[HSE06] Na6MnTe4(11-20) slab (P6_3mc, no. 186), terminated by Na (out of NaTe) over Te (out of NaTe) and Na, from the bulk band edges: surface EA = 1.53 eV
[r²SCAN+rVV10] Ag2CdSnSe4(103) slab (I-42m, no. 121), terminated by Se over Sn, from the bulk band edges: surface EA = 5.38 eV